Simulation summary

DFT (r2SCAN) gives CrFeAlB2 (Amm2) a modulus of rigidity (G) of 163 GPa, an E-modulus of 392 GPa, a transverse contraction ratio of 0.20, a D_calc of 5.64 g/cc, a B of 218 GPa and an A_U of 0.14.

r²SCAN+U gives AlCoMg30O32 (P4/mmm, tetragonal) a B/G ratio of 1.28, a speed of longitudinal sound waves of 9.61 km/s, a speed of sound (transverse waves) of 5.95 km/s, a v_m of 6.56 km/s, a θ_D of 929 K and a glass limit of κ_lat of 2.7 W/mK.